DFT results

With r2SCAN meta-GGA, we obtain for Ca2 Cu3 Zn4 (Fmmm) a real part ε1 of the complex permittivity for 633 nm light of -14 and an imaginary part of the dielectric function at 633 nm of 17.
With r2SCAN meta-GGA, we obtain for Ga4 Ir1 Sr1 (Cmcm) a partial DOS of Sr 4d states at EF per eV and Sr atom of 0.38, a partial DOS of Ir 5d states at EF per eV and Ir atom of 0.40, a partial DOS of Ga 4s states at EF per eV and Ga atom of 0.043 and a partial DOS of Ga 4p states at EF per eV and Ga atom of 0.31.
With HSE06 hybrid DFT, we obtain for Au2 Pb1 Sn3 Sr3 (P1) (ordered, space group Cm, 33% unlike pairs) a calculated E_gap of 0.00 eV.
With r²SCAN+rVV10, we obtain for the Ag1 Cu1 Hg1 Sn1 Te4(001) surface (I-4) (top layer half a plane of Te, then AgCu) an electron work function of 5.11 eV.